{"compound": "ordered ZrPtSi0.25Ge0.75", "space_group": "#6", "method": "DFT-PBEsol", "cell volume V [Å³]": 199.4, "number of atoms in the cell": 12}
{"compound": "Ti2Co2Cu2GaIn", "space_group": "#115", "method": "DFT-PBEsol", "cell volume V [Å³]": 106.3, "number of formula units Z": 1, "volume per atom [Å³]": 13.28}
{"compound": "alpha-Bi2O3", "method": "hybrid DFT (HSE06)", "cell volume V (Z = 4) [Å³]": 341.0}
{"compound": "NbTiIr6", "space_group": "#187", "method": "PET-OMAD-S (machine-learned potential)", "cell volume V (8 atoms) [Å³]": 114.8}
{"compound": "PdGe2", "space_group": "#58", "method": "DFT (r2SCAN)", "cell volume V (6 atoms) [Å³]": 105.6, "volume per atom [Å³]": 17.60}
{"compound": "SnSiGe2", "space_group": "#3", "method": "DFT-PBE", "cell volume V [Å³]": 84.09, "number of formula units Z": 1}
{"compound": "ordered Cd0.5Zn0.5Te", "space_group": "#39", "method": "bond-order (force field)", "cell volume V (32 atoms) [Å³]": 977.0, "volume per atom [Å³]": 30.53}
{"compound": "Al5GaP4As2", "space_group": "Cm", "method": "DFT (r2SCAN)", "cell volume V (Z = 2) [Å³]": 509.2}
{"compound": "PtPd2", "space_group": "Cmcm", "method": "hybrid DFT (HSE06)", "cell volume V [Å³]": 179.0, "number of atoms in the cell": 12}
{"compound": "MnIn2CrO6", "space_group": "#1", "method": "r2SCAN+U", "cell volume V (Z = 1) [Å³]": 112.1}
{"compound": "Zn2GaO2N", "space_group": "#36", "method": "r2SCAN+rVV10", "cell volume V [Å³]": 278.4, "number of formula units Z": 4}
{"compound": "ZnFe7O8", "space_group": "#2", "method": "r2SCAN+U", "cell volume V [Å³]": 163.5, "number of atoms in the cell": 16, "volume per atom [Å³]": 10.22}
{"compound": "CuCd", "space_group": "#221", "method": "PET-OMat-S (machine-learned potential)", "cell volume V [Å³]": 32.58, "number of formula units Z": 1}
{"compound": "C10HgMn2O10", "space_group": "P-1", "method": "optPBE-vdW", "cell volume V [Å³]": 360.8, "number of formula units Z": 1}
{"compound": "MnPa2S6", "space_group": "#58", "method": "r2SCAN+rVV10", "cell volume V [Å³]": 443.2, "number of atoms in the cell": 18, "volume per atom [Å³]": 24.62}
{"compound": "NaMgSb", "space_group": "#129", "method": "hybrid DFT (HSE06)", "cell volume V (6 atoms) [Å³]": 163.8}
{"compound": "ordered HgSn0.5Si0.5P2", "space_group": "#42", "method": "DFT (r2SCAN)", "cell volume V (32 atoms) [Å³]": 742.7}
{"compound": "HfNbZrS6", "space_group": "#146", "method": "r2SCAN+rVV10", "cell volume V (hexagonal axes, Z = 3) [Å³]": 577.3, "volume per atom [Å³]": 21.38}
{"compound": "KScSn2O6", "space_group": "#123", "method": "DFT-PBEsol", "cell volume V (10 atoms) [Å³]": 128.0}
{"compound": "ordered Mg2Ge0.5Si0.5", "space_group": "#65", "method": "DFT (r2SCAN)", "cell volume V [Å³]": 295.9, "number of atoms in the cell": 12, "volume per atom [Å³]": 24.66}
{"compound": "ZrPt4Se8Te2", "space_group": "#156", "method": "r2SCAN+D3(BJ)", "cell volume V [Å³]": 340.3, "number of formula units Z": 1}
{"compound": "KHfSeS", "space_group": "#11", "method": "r2SCAN+rVV10", "cell volume V (8 atoms) [Å³]": 184.6}
{"compound": "Cu2HgSiS4", "space_group": "#121", "method": "DFT-PBEsol", "cell volume V [Å³]": 303.0, "number of atoms in the cell": 16}
{"compound": "InVO4-V", "method": "DFT-PBEsol", "cell volume V (Z = 2) [Å³]": 131.4}